compound  space group  case  functional  result  experiment
Sr2CaO3  P-3m1  at 600 K  r2SCAN  κL,a 3.6 W/mK; b-axis lattice thermal conductivity 3.6 W/mK; κL along c 3.6 W/mK  -
Zn₅TeSe₄  R3m  at 300 K  r2SCAN  κL,a 12 W/mK; b-axis lattice thermal conductivity 12 W/mK; κL along c 9.0 W/mK  -
Ge₃O₄  P4₂/mbc  at 600 K  r2SCAN  phononic part of the thermal conductivity 4.6 W/mK; lattice thermal conductivity without isotope scattering 4.7 W/mK; polycrystalline lattice thermal conductivity (100 nm grain size) 3.3 W/mK; lattice thermal diffusivity (D_lat) 1.6 mm²/s; constant-volume heat capacity 2.96 MJ/(m³ K); heat-capacity-weighted anharmonic linewidth (% of frequency) 4.3  -
Y₂FeSbO₇  Imma  at 300 K  r2SCAN+U  phononic part of the thermal conductivity 2.5 W/mK; lattice thermal conductivity without isotope scattering 2.5 W/mK; polycrystalline lattice thermal conductivity (100 nm grain size) 2.1 W/mK; lattice thermal diffusivity (D_lat) 0.95 mm²/s; constant-volume heat capacity 2.62 MJ/(m³ K); heat-capacity-weighted anharmonic linewidth (% of frequency) 4.9  -
W₃MoSe₈  P-6m2  at 300 K  r2SCAN+rVV10  phononic part of the thermal conductivity 37 W/mK; lattice thermal conductivity without isotope scattering 41 W/mK; polycrystalline lattice thermal conductivity (100 nm grain size) 15 W/mK; lattice thermal diffusivity (D_lat) 20 mm²/s; constant-volume heat capacity 1.85 MJ/(m³ K); heat-capacity-weighted anharmonic linewidth (% of frequency) 0.23  -
Ca₂GeO₄  P2₁/c  at 300 K  r2SCAN  phononic part of the thermal conductivity 2.2 W/mK; lattice thermal conductivity without isotope scattering 2.2 W/mK; polycrystalline lattice thermal conductivity (100 nm grain size) 2.0 W/mK; lattice thermal diffusivity (D_lat) 0.89 mm²/s; constant-volume heat capacity 2.48 MJ/(m³ K); heat-capacity-weighted anharmonic linewidth (% of frequency) 3.9  Ca2GeO4 (cunyite, Pnma): thermal conductivity = 0.03 W/(cm K), or 3 W/(m K) (298 K, Cr4+-doped laser crystal)
Ca2ZnPN  P21/m  at 300 K  r2SCAN  phononic part of the thermal conductivity 5.2 W/mK; lattice thermal conductivity without isotope scattering 5.3 W/mK; polycrystalline lattice thermal conductivity (100 nm grain size) 3.5 W/mK; lattice thermal diffusivity (D_lat) 2.7 mm²/s; constant-volume heat capacity 1.94 MJ/(m³ K); heat-capacity-weighted anharmonic linewidth (% of frequency) 1.7  -
Zn2Sn2Sb3P  C2  at 600 K  r2SCAN+rVV10  κL,a 4.5 W/mK; b-axis lattice thermal conductivity 4.9 W/mK; κL along c 4.7 W/mK  -